DFT results

ordered In0.5Al0.5Sb in #122 / r2SCAN+rVV10 / average linear thermal expansion coefficient at 100 K 2.0 ppm/°C / average linear thermal expansion coefficient at 200 K 4.3 ppm/°C / average linear thermal expansion coefficient at room temperature 5.0 ppm/°C / average linear thermal expansion coefficient at 400 K 5.3 ppm/°C / average linear thermal expansion coefficient at 500 K 5.4 ppm/°C / average linear thermal expansion coefficient at 700 K 5.5 ppm/°C
3R beta-copper(I) thiocyanate in #160 / r²SCAN / average linear thermal expansion coefficient at 100 K 8.3 ppm/°C / average linear thermal expansion coefficient at 200 K 12.4 ppm/°C / average linear thermal expansion coefficient at room temperature 13.6 ppm/°C / average linear thermal expansion coefficient at 400 K 14.1 ppm/°C / average linear thermal expansion coefficient at 500 K 14.4 ppm/°C / average linear thermal expansion coefficient at 700 K 14.6 ppm/°C
zinc-blende aluminum phosphide / r²SCAN / average linear thermal expansion coefficient at 100 K -0.1 ppm/°C / average linear thermal expansion coefficient at 200 K 2.2 ppm/°C / average linear thermal expansion coefficient at room temperature 3.5 ppm/°C / average linear thermal expansion coefficient at 400 K 4.1 ppm/°C / average linear thermal expansion coefficient at 500 K 4.4 ppm/°C / average linear thermal expansion coefficient at 700 K 4.7 ppm/°C [experiment: linear thermal expansion coefficient 4.5 10⁻⁶/K (zinc blende)]
delafossite palladium cobaltate in #166 / r2SCAN+U / average linear thermal expansion coefficient at 1000 K 8.2 ppm/°C / average linear thermal expansion coefficient at 1300 K 8.3 ppm/°C